Simulation summary

| Compound | Symmetry | Functional | Result |
|---|---|---|---|
| As₂Ga₅N₂P | R3m | PET-OMAD-S (machine-learned potential) | unit cell volume (hexagonal axes) 519.5 Å³; number of atoms in the cell 30 |
| zincblende GeSn | - | DFT-LDA | cell volume 218.0 Å³; number of formula units Z 4 |
| C₁₆H₁₅ | P1̄ | r²SCAN+rVV10 | volume of the unit cell 535.1 Å³; number of formula units Z 2 |
| HgMgNaSb | F4̄3m | PBEsol+D3 | cell volume (Z = 4) 365.6 Å³ |
| CGeSi₆ | Cm | PET-MAD-S 1.6 (machine-learned potential) | unit cell volume 284.6 Å³; number of formula units Z 2; volume per atom 17.79 Å³ |
| Ag₂BiSb | P6̄m2 | SevenNet-0 (machine-learned potential) | volume of the conventional unit cell 101.4 Å³; number of atoms in the cell 4 |
| AlHfScZn | P4mm | r2SCAN meta-GGA | unit cell volume (Z = 1) 73.48 Å³ |
| CHfNTi | R3m | DFT (PBEsol) | unit cell volume (hexagonal axes) 129.7 Å³; number of formula units Z 3 |